{"formula": "γ-GaSe", "sg": "R3m, #160", "case": "sheet, 2 ML", "xc": "PBE+D3(BJ)", "energy of cleavage [J/m²]": 0.3}
{"formula": "Sb2 Te3", "sg": "R3̄m, #166", "case": "sheet, 3 ML", "xc": "DFT (LDA)", "energy of cleavage [J/m²]": 0.3}